* Al<sub>2</sub>CS (No. 122): r2SCAN meta-GGA cell length a 5.015 Å, c-axis length 9.680 Å, volumetric mass density 2.675 g/cm3, mean NN distance 2.061 Å
* Ti<sub>6</sub>CrSb<sub>2</sub> (No. 38), [001] axis strained uniaxially by +1%: GGA-PBEsol cell length a 3.373 Å, unit-cell parameter b 12.51 Å, c-axis length 7.329 Å, volumetric mass density 6.257 g/cm3, mean NN distance 2.629 Å, minimum first-shell distance around Sb 2.820 Å
* EuSn (No. 63): r2SCAN meta-GGA atomic volume 32.2 A^3/atom
* tetragonal Si<sub>3</sub>Ge(112) [diamond structure (110)]/cubic BaS(100) heterostructure: r2SCAN+rVV10 with HSE06 band edges VBO (Si<sub>3</sub>Ge relative to BaS) 2.23 eV, CBO (Si<sub>3</sub>Ge relative to BaS) -0.01 eV
* Ni<sub>3</sub>Cu (No. 123): r2SCAN meta-GGA mean Ni Bader volume 10.7 Å^3, mean Cu Bader volume 10.9 Å^3
* Mg<sub>2</sub>VO<sub>3</sub> (No. 71): r2SCAN+U single-crystal elastic constant C44 116 GPa, single-crystal elastic constant C55 139 GPa, single-crystal elastic constant C66 120 GPa
* SrHgGeSe<sub>4</sub> (No. 40): r2SCAN+rVV10 5d-projected electron count per Hg site in the occupied bands 10, mercury 5d band centre (filled states only, valence band top at zero) -6.44 eV, 4s-projected electron count per Ge site in the occupied bands 1.3, germanium 4s band centre (filled states only, valence band top at zero) -9.65 eV, 4p-projected electron count per Ge site in the occupied bands 2.3, 4p-projected electron count per Se site in the occupied bands 4.8
* Ba<sub>2</sub>Au<sub>6</sub>SiBi (No. 166): r2SCAN meta-GGA average QTAIM charge of Ba 1.40 e, average QTAIM charge of Au -0.66 e, average QTAIM charge of Si 1.15 e, average QTAIM charge of Bi -0.02 e
* ZrMnIr<sub>2</sub> (No. 123): r2SCAN meta-GGA Fermi-level density of states g(E<sub>F</sub>) in the presence of SOC 0.29 per eV per atom, E<sub>coh</sub> with spin-orbit coupling 6.16 eV per atom
* Na2K3RbCl6 (C2/m): r2SCAN+rVV10 conduction-band density-of-states effective mass 0.44 m0, effective density of states for electrons at T = 300 K 7.3e+18 per cm³, energy difference between the first and second conduction bands 1.28 eV, effective mass (holes) 4.8 m0, density of states effective mass of holes 6.5 m0, effective DOS N<sub>v</sub> (T = 300 K) 4.1e+20 per cm³
* Pt<sub>2</sub>Sn<sub>3</sub> (No. 194), isolated Al impurity: r2SCAN meta-GGA (remark: it replaces Sn) solution energy at the solubility limit 0.18 eV, solute misfit volume -8.5 Å³ per solute atom
* RbTl<sub>2</sub>NbSe<sub>4</sub> (No. 121): HSE06 hybrid DFT cell length a 7.975 Å, c-axis length 8.481 Å, volumetric mass density 5.559 g/cm3, mean NN distance 2.747 Å, minimum first-shell distance around Rb 3.541 Å, longest Rb bond length in the first coordination shell 4.241 Å
* SrLaCrO4 (I4mm), at 600 K: r2SCAN+U phonon thermal conductivity 3.1 W m⁻¹ K⁻¹, isotopically pure κ<sub>ph</sub> 3.1 W m⁻¹ K⁻¹, lattice thermal conductivity at a crystallite size of 100 nm 2.5 W m⁻¹ K⁻¹, lattice contribution to the thermal diffusivity 1.0 mm²/s, volumetric specific heat at constant volume 2.94 MJ/(m³ K), anharmonic linewidth/frequency (heat-capacity-weighted, %) 6.8
* Pb<sub>4</sub>Zr<sub>3</sub>TiO<sub>12</sub> (No. 6): r2SCAN meta-GGA (remark: signs depend on the cell's orientation) piezoelectric charge constant (d<sub>11</sub>) -78.7 pC/N, piezoelectric charge constant (d<sub>12</sub>) 15.1 pC/N, piezoelectric charge constant (d<sub>13</sub>) 51.6 pC/N, piezoelectric charge constant (d<sub>15</sub>) 7.0 pC/N, piezoelectric charge constant (d<sub>24</sub>) 73.7 pC/N, piezoelectric charge constant (d<sub>26</sub>) -55.3 pC/N
* NaSe<sub>2</sub> (No. 122): r2SCAN+rVV10 conduction-band effective mass 1.90 m0
* Ca2BiVO6 (Cmc21): r2SCAN meta-GGA (remark: signs depend on the cell's orientation) SHG coefficient d<sub>33</sub> 3.98 pm/V, SHG coefficient d<sub>32</sub> -1.52 pm/V, SHG coefficient d<sub>31</sub> -1.47 pm/V
* Zr<sub>4</sub>ZnGa (No. 124): r2SCAN meta-GGA small-sphere absorption in water over the 400–700 nm range 16 μm²/μm³, small-sphere absorption in water over the 700–1350 nm range 5.6 μm²/μm³
* Zr<sub>3</sub>Ru<sub>2</sub>RhGa<sub>3</sub> (No. 189): r2SCAN meta-GGA modulus of the ruthenium nuclear quadrupole coupling e²Qq/h 108 MHz, maximum ruthenium nuclear quadrupole resonance (NQR) frequency 32.3 MHz, V<sub>zz</sub> at the Rh nucleus 11.4 ×10²¹ V/m², η of the EFG at Rh 0.00, V<sub>zz</sub> at the Ga nucleus 3.82 ×10²¹ V/m², η of the EFG at Ga 0.06
* Li2BaMnV2O8 (P-3): r2SCAN+U and HSE06 ε<sub>inf</sub> 3.69, vibrational part of the static dielectric constant 6.77, optical index n 1.92, linear birefringence 0.053, reflectance R (hν < E<sub>g</sub>) 0.100, electronic part of the polarisability (α<sub>el</sub>) 19.7 Å³ per formula unit
* RbVO(P<sub>2</sub>O<sub>7</sub>) (No. 14): r2SCAN meta-GGA E<sub>f</sub> -2.45 eV per atom
* olivine-type MgAl<sub>2</sub>S<sub>4</sub>, N substituting for S, 4c site (0.42, 0.25, 0.29), most favorable growth conditions for this defect: r2SCAN with HSE06 band edges (remark: further charges may be stable) formation energy E<sub>f</sub> of the defect with charge 0 for a Fermi level at the top of the valence band 2.58 eV, formation energy E<sub>f</sub> of the defect with charge -1 for a Fermi level at the top of the valence band 3.53 eV
* Sr<sub>3</sub>CuRhO<sub>6</sub> (No. 15): r2SCAN meta-GGA average spin moment m<sub>s</sub> per Cu site including the moments it induces 1 Bohr magnetons, average spin moment m<sub>s</sub> per Rh site including the moments it induces 1 Bohr magnetons
* Mg<sub>2</sub>ZnSb<sub>2</sub> (No. 156), at a temperature of 300 K: r2SCAN meta-GGA cubic anharmonic force as a percentage of the harmonic force at classical thermal displacements 26, percentage share of four-phonon interactions in the scattering of heat-conducting phonons 17, percentage contribution of tunneling to thermal conductivity 14
* RaAs<sub>2</sub>O<sub>6</sub> (No. 162): M05 calculated band gap E<sub>g</sub> 6.20 eV